1. Na₄MoSe₅ (P1̄): r²SCAN unit-cell volume (40 atoms) 1112 Å³
2. monoclinic GeAs (C2/m): r²SCAN+rVV10 unit cell volume 566.2 Å³, number of formula units Z 12, volume per atom 23.59 Å³
3. LiFe₂Ga₄ (P4/mmm): r²SCAN unit cell volume 99.12 Å³, number of formula units Z 1
4. ZrW₄Zn (P4/nmm): r²SCAN volume of the unit cell 202.2 Å³, number of formula units Z 2, volume per atom 16.85 Å³
5. U₂IrC₂ (I4/mmm): r²SCAN cell volume V 152.8 Å³, number of atoms in the cell 10
6. Al₃Ge (P6₃/mmc): DFT-LDA unit cell volume (Z = 2) 131.4 Å³, volume per atom 16.43 Å³
7. CoNiAl2 (P3m1): MACE-MPA-0 (machine-learned potential) conventional cell volume 155.3 Å³, number of formula units Z 3, volume per atom 12.95 Å³
8. Sn3As4 (P-43m): mBEEF unit cell volume (Z = 1) 199.4 Å³
9. SrAu3Ga2 (P6/mmm): r²SCAN cell volume 124.0 Å³, number of atoms in the cell 6, volume per atom 20.66 Å³
10. SrTiF₅ (C2/c): r²SCAN cell volume V 462.6 Å³, number of formula units Z 4
11. SrHfRu2Ge2 (Pmn21): PET-OMAD-S (machine-learned potential) unit cell volume 219.2 Å³, number of atoms in the cell 12
12. ZnGeSb₂ (P2₁/m): r²SCAN+rVV10 conventional cell volume 226.0 Å³, number of formula units Z 2
13. CoPt₃ (R3̄m): r²SCAN unit cell volume (hexagonal axes) 173.2 Å³, number of formula units Z 3
14. TbMo₂SbO₉ (C2/c): r²SCAN unit-cell volume (104 atoms) 1631 Å³
15. AlTi (Cmme): GGA-PBEsol (remark: doubtful: it relaxed to a cell whose proportions differ from the given one's by over 8%) unit cell volume (Z = 4) 129.0 Å³, volume per atom 16.13 Å³
16. NaP₃O₈ (C2/m): SCAN+rVV10 unit cell volume 252.9 Å³, number of formula units Z 2, volume per atom 10.54 Å³
17. Rb₃CuI₂ (Immm): GGA-PBEsol unit cell volume 559.8 Å³, number of atoms in the cell 12
18. Fe₃Ni (Pm3̄m): SevenNet-l3i5 (machine-learned potential) volume of the conventional unit cell (4 atoms) 46.35 Å³
19. ordered Sc₀.₂₅Ga₀.₂₅Al₀.₅N (P4mm): MS0 unit cell volume (8 atoms) 75.87 Å³
20. IrO2 (P42/mnm): GGA-PBEsol unit cell volume (Z = 2) 63.06 Å³
21. SrCa₂Cu₉ (C2/m): GGA-PBEsol (remark: doubtful: it relaxed to a cell whose proportions differ from the given one's by over 8%) unit cell volume (24 atoms) 382.3 Å³
22. B3 AlP: PET-MAD-S 1.6 (machine-learned potential) cell volume (Z = 4) 164.2 Å³, volume per atom 20.53 Å³
23. Ca₆AgIn (P6̄m2): r²SCAN volume of the conventional unit cell 261.5 Å³, number of atoms in the cell 8
24. monoclinic double perovskite Sr₂YNbO₆: revPBE conventional cell volume (20 atoms) 292.6 Å³